Computed values

Cu3PdO4 (space group Cmmm, no. 65), temperature: 300
functional: Boltzmann equation in the hybrid HSE06
HSE06 average phonon linewidth-to-frequency ratio at room temperature: 0.6 %
proportion of lattice thermal conductivity due to interband phonon tunnelling at room temperature (Boltzmann transport, HSE06): 0.36 %

GaVO3 (space group P-1, no. 2), temperature: 300
functional: Boltzmann equation in the hybrid HSE06
HSE06 average phonon linewidth-to-frequency ratio at room temperature: 0.9 %
proportion of lattice thermal conductivity due to interband phonon tunnelling at room temperature (Boltzmann transport, HSE06): 0.94 %